DFT results

Pd6CuIn in P4/mmm
functional: r²SCAN
field gradient Vzz (Cu): -0.30 ×10²¹ V/m²
field gradient's asymmetry (Cu): 0.00
quadrupole coupling size (Cu): 1.57 MHz
highest NQR line (Cu): 0.787 MHz
field gradient Vzz (In): -0.85 ×10²¹ V/m²
field gradient's asymmetry (In): 0.00

Co3O5F in Pmn21
functional: r2SCAN+U
field gradient Vzz (F): -14.0 ×10²¹ V/m²
field gradient's asymmetry (F): 0.45

La2CuSbS6 in P2_1/c
functional: r²SCAN
field gradient Vzz (La): -5.75 ×10²¹ V/m²
field gradient's asymmetry (La): 0.47
quadrupole coupling size (La): 28.6 MHz
highest NQR line (La): 6.00 MHz
field gradient Vzz (Cu): 1.81 ×10²¹ V/m²
field gradient's asymmetry (Cu): 0.62

CdNp4O12 in C2/m
functional: r2SCAN+U
field gradient Vzz (Cd): 20.4 ×10²¹ V/m²
field gradient's asymmetry (Cd): 0.08